Calculated properties

[GFN1-xTB (tight binding)] Ga2AlP2As [P3m1]: c44 = 29.68 GPa, Hill-averaged Poisson ratio = 0.269, Vickers hardness H_V from an empirical formula = 5.090 GPa, longitudinal wave velocity of the polycrystalline aggregate = 5.329 km s⁻¹, speed of sound (shear waves, polycrystal) = 2.995 km s⁻¹, Debye temperature from elastic constants = 352.3 K
[r2SCAN+rVV10] GaAs(111)A with a Nd2O2S(0001) overlayer, coincidence cell 2: interface separation energy = 1.34 J/m², closest atomic contact across the interface = 2.00 Å, dipole potential step across the interface = -1.19 eV
[G0W0 from r2SCAN] Sc3NiC4 [Immm]: inelastic lifetime τ of 2 eV electrons in the G0W0 approximation = 5.4 fs, G0W0 electron inelastic mean free path at 2 eV = 2.04 nm, G0W0 electron inelastic mean free path at 5 eV = 0.5 nm, quasihole lifetime at 2 eV from one-shot GW = 5.1 fs, hole IMFP at 2 eV (G0W0) = 1.2 nm
[r2SCAN meta-GGA] alpha-quartz germanium dioxide [P3_121], Al substitutional on Ge adjacent to the H interstitial: trap level E_t − E_v (+/0) = 0.06 eV
[optPBE-vdW] La2AuGe [P4/mmm], neutral Ge vacancy, 32-atom cell: density of states N(E) averaged over approximately E_F ± 0.4 eV = 0.888 states/eV per atom
[LAK] Mg2Ti2Ir2InAl [P-4m2], biaxial ε_∥ = -1%, (001) plane: hole effective mass (harmonic mean over directions) = 0.656 m0, median optical transition energy = 2.827 eV
[r2SCAN meta-GGA] VMoIr10 [Imm2]: density of states N(E) averaged over approximately E_F ± 0.4 eV = 0.819 states/eV per atom
[r2SCAN meta-GGA] RhPt2 [P-3m1]: atomic volume = 14.9 A^3/atom